PET-OMat-S (machine-learned potential) gives Ca2MoRuO6 [C2/m] (remark: doubtful: it relaxed to a cell whose proportions differ from the given one's by over 8%) a unit cell volume of 235.8 Å³, a number of formula units Z of 2 and a volume per atom of 11.79 Å³. PBEsol gives In₆Si₅ [No. 167] a unit cell volume (hexagonal axes) of 1548 Å³ and a number of formula units Z of 6. SevenNet-l3i5 (machine-learned potential) predicts that Rb₂NaInBr₄ [No. 10] has a unit cell volume of 305.3 Å³ and a number of atoms in the cell of 8. r²SCAN predicts that Hf₂MoSi₆ [No. 21] has a unit cell volume (18 atoms) of 270.4 Å³. HSE06 gives antifluorite Mg₂Pb a unit cell volume of 319.3 Å³ and a number of formula units Z of 4. LDA predicts that CuPt-ordered In₂AsSb has a unit cell volume (hexagonal axes) of 361.6 Å³ and a number of atoms in the cell of 12. r²SCAN predicts that NaLaMgPoO₆ [No. 11] has a unit cell volume (Z = 2) of 257.6 Å³. PBEsol gives K₃NaSe₂ [No. 115] a unit cell volume of 205.7 Å³ and a number of atoms in the cell of 6.